Calculated properties

With r2SCAN, we obtain for Sc2(CN2)3 (scandium carbodiimide) (C2/m) a centre of the most intense infrared absorption band of 2102 1/cm, a highest infrared intensity among the vibrational modes of 12095 km/mol, a summed IR intensity ΣI_IR of 19824 km/mol and a largest ω_LO among the polar modes of 2265 1/cm.